Computed values

Crystal & Space group & Case & Method & Remark & Result \\
\hline
Ag2MnGaSe4 & I-4 & - & r²SCAN+rVV10 & - & magnetisation μ0M 0.24 T; DOS spin polarization at EF 100 % \\
Os1 P1 Ti1 & P-62m & - & DFT-r2SCAN & - & absorptive part ε2 of the interband dielectric function averaged from 800 to 2500 nm 32 \\
In3 Sc1 Se6 Y2 & C2/m & - & r²SCAN+rVV10 & - & electron effective mass mn* (density of states) 3.4 m_0; CB effective density of states at 300 K 1.6e+20 per cm³; energy separation to the next conduction band 0.03 eV; effective mass of a hole (m*h) 0.23 m_0; m*_DOS,h 0.26 m_0; valence band effective density of states Nv at 300 K 3.3e+18 per cm³ \\
Ca1 Pb1 Sn4 & Immm & - & DFT-r2SCAN & - & volume per atom 27.9 Å3/atom \\
CaGeP & P4/nmm & - & DFT-r2SCAN & - & crystal density 3.49 g/cm³; atomization energy per atom 3.90 eV per atom; total DOS at the Fermi energy 0.25 per eV per atom \\
IrPt4 & I4/m & +1% uniaxial strain along [110] & DFT-PBEsol & without LO-TO splitting & highest-frequency Γ mode without LO–TO splitting 180 cm⁻¹ \\
Mo1 O8 Rb1 S2 & P-3 & - & r²SCAN+U & - & minimum S–O interatomic distance 1.45 Å; minimum Mo–O interatomic distance 2.12 Å; minimum Rb–O interatomic distance 3.01 Å \\
ordered Sn0.1Ge0.9 & R3m & - & MACE-MPA-0 (machine-learned potential) & - & G_VRH 35.20 GPa; aggregate Young's modulus Y (VRH) 90.17 GPa; elastic tensor component C11 120.2 GPa; elastic tensor component C12 44.60 GPa; elastic tensor component C13 39.19 GPa; elastic tensor component C33 130.9 GPa \\
TiNbAl4 & F-43m & - & DFT-r2SCAN & - & electron-phonon resistivity at 300 K 22.7 μΩ·cm \\
Hf5 Mn1 Ru4 & P4/mmm & - & DFT-r2SCAN & - & per-atom electron population of the occupied Hf(5d) states 2.9; band center ε_5d − EF of occupied Hf states -2.60 eV; per-atom electron population of the occupied Mn(3d) states 6.0; band center ε_3d − EF of occupied Mn states -1.01 eV; per-atom electron population of the occupied Ru(4d) states 7.4; band center ε_4d − EF of occupied Ru states -2.63 eV \\
1L-MgAl2Se4/1L-Bi2Se3 & - & - & r²SCAN+rVV10 & unreliable, as it has next to no gap & interface binding energy 12.43 meV Å⁻²; interlayer distance 3.514 Å \\
B1 Pd2 & Pnnm & - & HSEsol & - & D(E) averaged from about 0.4 eV below to about 0.4 eV above EF 0.207 states/eV per atom \\
alpha-quartz silicon(IV) oxide & P3221 & F–vacancy defect pair (F_{O}–V_{Si}) & DFT-HSE06 & - & association energy (positive means attraction) for F_{O}⁺ + V_{Si}⁰ ⇌ (F_{O}–V_{Si})⁺ 3.02 eV; association energy (positive means attraction) for F_{O}⁺ + V_{Si}⁻ ⇌ (F_{O}–V_{Si})⁰ 4.71 eV \\
Ce1 F6 K1 Rb2 & P21/c & - & r²SCAN+U & - & electron effective mass mn* (density of states) 39 m_0; CB effective density of states at 300 K 6.1e+21 per cm³; gap to the next-higher conduction band in the same spin channel 0.00 eV; absolute energy difference between the majority- and minority-spin conduction band edges 0.03 eV; m*_DOS,h 30 m_0; valence band effective density of states Nv at 300 K 4.1e+21 per cm³ \\
Co3 Fe3 Ga3 Hf1 Ti2 & Imm2 & - & DFT-r2SCAN & - & a-axis lattice constant 4.118 Å; b-axis length 12.36 Å; length of lattice vector c 5.832 Å; crystal density 9.261 g/cm³; mean nearest-neighbor separation 2.488 Å \\
I4/mmm MoSi2(001) on R-3m AgScO2(01-12) & - & - & r²SCAN+rVV10 with HSE06 band edges & this method failed a lab check: a barrier's change between two metals on one substrate & Schottky barrier to the conduction band 0.74 eV; Schottky barrier to the valence band 2.78 eV \\
Fe1 Pt2 Zr5(1 0 0) surface & Pbam & d_slab = 3.6 Å & DFT (LDA) & doubtful: it includes the strain energy of another functional's geometry & surface energy 1.89 J m-2 \\
Ni3 P2 Se8 & P-3m1 & at T = 300 K & r²SCAN+rVV10 & - & 3rd-order/2nd-order force ratio in percent for thermal displacements with classical statistics 20; percent 4-phonon contribution to τ⁻¹ of heat-carrying phonons 6; percentage of lattice thermal conductivity from wave-like tunnelling 5 \\
Cu3 O2 Se2 Sr2 & I4/mmm & - & DFT-r2SCAN & - & magnitude of the O quadrupole coupling constant 6.60 MHz; highest-frequency O NQR line 1.93 MHz; electric field gradient Vzz at Se 3.78 ×10²¹ V/m²; η of the EFG at Se 0.02 \\
zinc-blende ZnO & - & conduction electrons & PBEsol on HSE06 bands & - & transport effective mass at 300 K 0.25 m_0; total DOS mass md* at T = 300 K 0.24 m_0; effective density of states (300 K) 0.30 ×10¹⁹ per cm³; model-predicted Seebeck coefficient α at a doping level of 1e18 cm⁻³ and T = 300 K -270 μV K⁻¹; high-frequency dielectric constant 4.10; static dielectric constant 9.3 \\
Co12 Mo2 Ta1 W1 & P-6m2 & Re replacing Mo (Re_{Mo}), 1 of 6 replaced & DFT-r2SCAN & - & substitutional energy 0.09 eV \\
Co1 F6 Li2 Ni1 & R3 & - & r²SCAN+U & - & valence band effective density of states Nv at 300 K 1.6e+21 per cm³; separation of the two highest valence bands in the VBM spin channel 0.00 eV; depth of the opposite-spin valence-band top below the VBM 0.75 eV \\
Al4 Cu3 Pt5 Ru2 & Amm2 & - & HISS & - & D(E) averaged from about 0.4 eV below to about 0.4 eV above EF 0.342 states/eV per atom \\
strontium nickelate (SrNiO3) & P63mc & - & r²SCAN and r²SCAN+U & signs depend on the cell's orientation & linear electro-optic coefficient r33 3.58 pm/V; linear electro-optic coefficient r13 3.24 pm/V; linear electro-optic coefficient r51 0.60 pm/V \\